Simulation summary

Task: estimate the r2SCAN result for orthorhombic LaZn2GaGe (Imm2).
Answer: mean atoms-in-molecules (AIM) charge on La 1.48 e, mean atoms-in-molecules (AIM) charge on Zn -0.21 e, mean atoms-in-molecules (AIM) charge on Ga -0.16 e and mean atoms-in-molecules (AIM) charge on Ge -0.90 e

Q: What does r2SCAN give for tetragonal BaCu2O4 (I41/a)?
A: The in-plane electron effective mass m*ab is 14 m_e and the electron effective mass me* along the c direction is 14 m_e.

Q: What does r2SCAN give for orthorhombic CaAuGe (Imm2)?
A: The minimum Au–Ge interatomic distance is 2.63 Å, the minimum Ca–Au interatomic distance is 3.07 Å and the minimum Ca–Ge interatomic distance is 3.07 Å.

Task: estimate the r2SCAN result for cubic Mn6Ni16As7 (Fm-3m) (remark: the magnetic order is undecided).
Answer: total magnetic moment per atom 0.9 μB per atom

Q: What does r2SCAN give for orthorhombic Ba2AgSi (Amm2)?
A: The total magnetic moment per atom is 0.2 μB per atom.

Q: What does r2SCAN give for tetragonal NpRh2Ge2 (I4/mmm)?
A: The per-atom electron population of the occupied Ge(4s) states is 1.3, the normalized first moment of the occupied Ge 4s projected density of states about EF is -9.56 eV, the per-atom electron population of the occupied Ge(4p) states is 2.7 and the normalized first moment of the occupied Ge 4p projected density of states about EF is -3.82 eV.

Task: estimate the r2SCAN result for Cs7Au5H2 (Immm).
Answer: bulk resistivity times mean free path along the axis where the product is largest 142 ×10⁻¹⁶ Ω m²

Q: What does r2SCAN with HSE06 band edges give for interstitial Ca in CaF2 (Fm-3m)?
A: The number of unpaired electrons in the +2 charge state is 0.00, the number of unpaired electrons in the +1 charge state is 1 and the number of unpaired electrons in the 0 charge state is 2.

Task: estimate the r2SCAN with spin–orbit coupling result for rhombohedral Sr2AgN (R3m).
Answer: r2SCAN band gap with spin-orbit coupling 0.28 eV

Task: estimate the r2SCAN result for rhombohedral Ba3CaRuO6 (R-3c).
Answer: ΔE to next VB (same spin) 0.70 eV

Q: What does r2SCAN give for tetragonal YSc2GaO (P4/mmm) (remark: metallic, and in good metals electrons carry most of the heat)?
A: The bulk/shear modulus ratio is 1.73, the vl is 6.09 km/s, the transverse sound velocity is 3.48 km/s, the mean sound velocity vm is 3.87 km/s, the characteristic Debye temperature Θ is 441 K and the κph,min is 1.1 W/mK.

Q: What does r2SCAN+rVV10 give for hexagonal Cs6MnTe4 (P63mc)?
A: The formation energy per atom is -1.2 eV atom⁻¹.

Q: What does r2SCAN give for hexagonal NaMo3S3 (P63/m)?
A: The ε1 at 633 nm is 15 and the ε″(633 nm) is 4.5.

Q: What does r2SCAN give for hexagonal Fe2Al5 (P63/mmc) (remark: metallic, and in good metals electrons carry most of the heat)?
A: The bulk/shear modulus ratio is 1.33, the vl is 7.53 km/s, the transverse sound velocity is 4.61 km/s, the mean sound velocity vm is 5.09 km/s, the characteristic Debye temperature Θ is 629 K and the κph,min is 1.6 W/mK.

Q: What does r2SCAN give for monoclinic gallium metaphosphate (P21/c) (at 600 K)?
A: The single-grain lattice thermal conductivity κl (b axis, 100 nm grain) is 1.1 W/mK.

Q: What does r2SCAN give for orthorhombic Pr2Co2SiC (Immm)?
A: The bare plasma frequency ωpl is 1.82 eV, the RMS Fermi velocity is 2.55 ×10⁵ m/s, the ρ0λ product is 41.8 ×10⁻¹⁶ Ω m², the minimum unscreened plasma frequency is 1.42 eV, the maximum plasma frequency is 2.36 eV and the ρλ product along the best axis is 30.8 ×10⁻¹⁶ Ω m².